Computed values

We ran DFT (r2SCAN) on BMg8Pt4 [Fd-3m, No. 227] and found that its absorption of a small sphere in water (400 to 700 nm) is 20 μm²/μm³ and its absorption of a small sphere in water (700 to 1350 nm) is 4.1 μm²/μm³.
When Ag3Al2Au4 [C2/m, No. 12] is calculated with DFT (r2SCAN), the absorption of a small sphere in water (400 to 700 nm) is 21 μm²/μm³ and the absorption of a small sphere in water (700 to 1350 nm) is 2.6 μm²/μm³.
When Cs3I7In2 [I4/mmm, No. 139] is calculated with r2SCAN+rVV10, the absorption of a small sphere in water (400 to 700 nm) is 4.0 μm²/μm³ and the absorption of a small sphere in water (700 to 1350 nm) is 15 μm²/μm³.
We ran DFT (r2SCAN) on ordered Mg0.5Zn0.5Pd2 [C2/m, No. 12] and found that its absorption of a small sphere in water (400 to 700 nm) is 23 μm²/μm³ and its absorption of a small sphere in water (700 to 1350 nm) is 6.0 μm²/μm³.
We ran DFT (r2SCAN) on Al2La3Pd4 [C2/m, No. 12] and found that its absorption of a small sphere in water (400 to 700 nm) is 23 μm²/μm³ and its absorption of a small sphere in water (700 to 1350 nm) is 5.4 μm²/μm³.
We ran r2SCAN+rVV10 on As2Cu2Se5 [C2/m, No. 12] and found that its absorption of a small sphere in water (400 to 700 nm) is 13 μm²/μm³ and its absorption of a small sphere in water (700 to 1350 nm) is 7.0 μm²/μm³.
We ran DFT (r2SCAN) on AgIrSc2 [Fm-3m, No. 225] and found that its absorption of a small sphere in water (400 to 700 nm) is 20 μm²/μm³ and its absorption of a small sphere in water (700 to 1350 nm) is 7.7 μm²/μm³.
We ran DFT (r2SCAN) on Ba4Ga3Pt2 [C2/m, No. 12] and found that its absorption of a small sphere in water (400 to 700 nm) is 26 μm²/μm³ and its absorption of a small sphere in water (700 to 1350 nm) is 6.6 μm²/μm³.
We ran DFT (r2SCAN) on CsCmO3 [Pm-3m, No. 221] and found that its absorption of a small sphere in water (400 to 700 nm) is 35 μm²/μm³ and its absorption of a small sphere in water (700 to 1350 nm) is 12 μm²/μm³.
When In6LaRh4 [I-42m, No. 121] is calculated with DFT (r2SCAN), the absorption of a small sphere in water (400 to 700 nm) is 19 μm²/μm³ and the absorption of a small sphere in water (700 to 1350 nm) is 5.7 μm²/μm³.
We ran DFT (r2SCAN) on Ca3Sn12Y [P4/mmm, No. 123] and found that its absorption of a small sphere in water (400 to 700 nm) is 10 μm²/μm³ and its absorption of a small sphere in water (700 to 1350 nm) is 1.9 μm²/μm³.
When AlCTaTi [P-6m2, No. 187] is calculated with DFT (r2SCAN), the absorption of a small sphere in water (400 to 700 nm) is 13 μm²/μm³ and the absorption of a small sphere in water (700 to 1350 nm) is 5.4 μm²/μm³.
When Al2Li3 [R-3m, No. 166] is calculated with DFT (r2SCAN), the absorption of a small sphere in water (400 to 700 nm) is 8.0 μm²/μm³ and the absorption of a small sphere in water (700 to 1350 nm) is 9.5 μm²/μm³.
When Ta3V8W [P3m1, No. 156] is calculated with DFT (r2SCAN), the absorption of a small sphere in water (400 to 700 nm) is 9.1 μm²/μm³ and the absorption of a small sphere in water (700 to 1350 nm) is 2.9 μm²/μm³.
We ran DFT (r2SCAN) on Mg3Ru2Sn3Zn [P-62m, No. 189] and found that its absorption of a small sphere in water (400 to 700 nm) is 11 μm²/μm³ and its absorption of a small sphere in water (700 to 1350 nm) is 5.6 μm²/μm³.
When CaGe2Pd2 [P4/nmm, No. 129] is calculated with DFT (r2SCAN), the absorption of a small sphere in water (400 to 700 nm) is 37 μm²/μm³ and the absorption of a small sphere in water (700 to 1350 nm) is 3.5 μm²/μm³.
We ran DFT (r2SCAN) on YIr2Si2 [P4/nmm] and found that its absorption of a small sphere in water (400 to 700 nm) is 18 μm²/μm³ and its absorption of a small sphere in water (700 to 1350 nm) is 6.6 μm²/μm³.
We ran DFT (r2SCAN) on Ca2In9Sn [P4/mmm] and found that its absorption of a small sphere in water (400 to 700 nm) is 7.6 μm²/μm³ and its absorption of a small sphere in water (700 to 1350 nm) is 1.3 μm²/μm³.
When Au3Ba3Pd2 [Cmcm, No. 63] is calculated with DFT (r2SCAN), the absorption of a small sphere in water (400 to 700 nm) is 23 μm²/μm³ and the absorption of a small sphere in water (700 to 1350 nm) is 9.3 μm²/μm³.
We ran DFT (r2SCAN) on Cu2HfTiZr2 [P4mm, No. 99] and found that its absorption of a small sphere in water (400 to 700 nm) is 14 μm²/μm³ and its absorption of a small sphere in water (700 to 1350 nm) is 4.5 μm²/μm³.
We ran DFT (r2SCAN) on ZrZn3 [P63/mmc] and found that its absorption of a small sphere in water (400 to 700 nm) is 16 μm²/μm³ and its absorption of a small sphere in water (700 to 1350 nm) is 5.3 μm²/μm³.
We ran DFT (r2SCAN) on Ta4Nb3Mo [P4/mmm] and found that its absorption of a small sphere in water (400 to 700 nm) is 14 μm²/μm³ and its absorption of a small sphere in water (700 to 1350 nm) is 4.9 μm²/μm³.
When AuHfNi4 [F-43m, No. 216] is calculated with DFT (r2SCAN), the absorption of a small sphere in water (400 to 700 nm) is 18 μm²/μm³ and the absorption of a small sphere in water (700 to 1350 nm) is 3.5 μm²/μm³.
When tantalum heminitride [P-31m, No. 162] is calculated with DFT (r2SCAN), the absorption of a small sphere in water (400 to 700 nm) is 11 μm²/μm³ and the absorption of a small sphere in water (700 to 1350 nm) is 4.3 μm²/μm³.